First-principles data

Task: estimate the HSE03 result for NaCl-type molybdenum mononitride.
Answer: cell volume 78.93 Å³, number of formula units Z 4 and volume per atom 9.866 Å³

Task: estimate the hybrid DFT (HSE06) result for Cs2Mg2KTlTe4 in Cm.
Answer: unit cell volume 862.6 Å³, number of atoms in the cell 20 and volume per atom 43.13 Å³

Task: estimate the r2SCAN+SOC result for cadmium yttrium gallium silicide (Cd2Y6Ga3Si) in I4mm.
Answer: volume of the conventional unit cell 566.0 Å³ and number of atoms in the cell 24

Task: estimate the PBE+D3(BJ) result for AlBP2 in P-3m1.
Answer: unit cell volume (8 atoms) 120.1 Å³